Calculated properties

Q: What does r2SCAN+rVV10 give for Ba3YTe4 [P2/c]?
A: The D(EF) is 0.34 per eV per atom.

Task: estimate the r²SCAN result for Ag4Ba3 [C2/m, #12].
Answer: D(EF) 0.65 per eV per atom

Q: What does r²SCAN give for Au3Ge4La2Mg [P-4m2, #115]?
A: The D(EF) is 0.37 per eV per atom.

Q: What does r²SCAN give for SeZr2 [C2/m, #12]?
A: The D(EF) is 0.78 per eV per atom.

Task: estimate the r²SCAN result for AcSi7P10 [P1].
Answer: D(EF) 0.22 per eV per atom

Task: estimate the r²SCAN result for Sr6ZnIn3 [P21/m].
Answer: D(EF) 0.39 per eV per atom

Q: What does r²SCAN give for Ga10PdY2 [I4/mmm, #139]?
A: The D(EF) is 0.22 per eV per atom.

Task: estimate the r²SCAN result for Ge4LuZr [Amm2, #38].
Answer: D(EF) 0.27 per eV per atom

Q: What does r²SCAN give for PdSr [Cmcm, #63]?
A: The D(EF) is 0.24 per eV per atom.

Q: What does r²SCAN give for Sb2Ti8V [Immm, #71]?
A: The D(EF) is 0.71 per eV per atom.

Q: What does r²SCAN give for Ca2GeRh2Si [P4mm, #99]?
A: The D(EF) is 0.46 per eV per atom.

Task: estimate the r²SCAN result for Fe3Rh5 [Cmmm].
Answer: D(EF) 0.65 per eV per atom

Q: What does r2SCAN+U give for Mn2NiO6 [P-31m, #162]?
A: The D(EF) is 0.27 per eV per atom.

Task: estimate the r2SCAN+rVV10 result for NP2SSr6 [P21/c, #14].
Answer: D(EF) 0.22 per eV per atom

Task: estimate the r²SCAN result for NiCu3 [I4/mmm].
Answer: D(EF) 0.34 per eV per atom

Q: What does r²SCAN give for AgCa2Pt3Sn4 [P-4m2, #115]?
A: The D(EF) is 0.40 per eV per atom.

Q: What does r²SCAN give for Al2Pd8Sb [Imm2, #44]?
A: The D(EF) is 0.41 per eV per atom.

Q: What does r²SCAN give for Cu7Ag [Cmmm]?
A: The D(EF) is 0.30 per eV per atom.

Q: What does r2SCAN+rVV10 give for Gd2PCl2 [P-3m1]?
A: The D(EF) is 0.31 per eV per atom.

Task: estimate the r²SCAN result for Ti6ZnTe2 [P-62m].
Answer: D(EF) 0.46 per eV per atom

Q: What does r²SCAN give for C2UV [Pnma, #62]?
A: The D(EF) is 0.79 per eV per atom.

Task: estimate the r²SCAN result for AlIn6Mg5 [Immm, #71].
Answer: D(EF) 0.36 per eV per atom

Q: What does r²SCAN give for Ca3Cu8Ga3 [C2/m, #12]?
A: The D(EF) is 0.41 per eV per atom.

Task: estimate the r²SCAN result for BaMg4Ge2Si [P4/mmm].
Answer: D(EF) 0.088 per eV per atom

Q: What does r²SCAN give for B2LaNRh2 [I4/mmm, #139]?
A: The D(EF) is 0.15 per eV per atom.

Task: estimate the r2SCAN+rVV10 result for AsGe2La6Se3 [C2/m, #12].
Answer: D(EF) 0.21 per eV per atom

Task: estimate the r²SCAN result for MgNiCuIn [F-43m].
Answer: D(EF) 0.36 per eV per atom

Task: estimate the r²SCAN result for As2Cr3V3 [R32, #155].
Answer: D(EF) 0.58 per eV per atom

Q: What does r²SCAN give for Ag3La [Cmcm, #63]?
A: The D(EF) is 0.49 per eV per atom.

Q: What does r²SCAN give for Fe2MgY2 [P4/mbm, #127]?
A: The D(EF) is 0.56 per eV per atom.

Task: estimate the r²SCAN result for AgMn2S4 [P2/m, #10].
Answer: D(EF) 0.29 per eV per atom

Q: What does r²SCAN give for Ga2HfTa3 [Fmm2, #42]?
A: The D(EF) is 0.51 per eV per atom.